Computed values

crystal & symmetry & theory & remark & magnetic moment [μB/formula unit] \\
\hline
AgAuF$_{6}$ & I4$_{1}$/acd, #142 & r2SCAN+rVV10 & - & 0.00 \\
FeRhCo2 & I-4m2 & r2SCAN+rVV10 & another spin order may be lower & 7.64 \\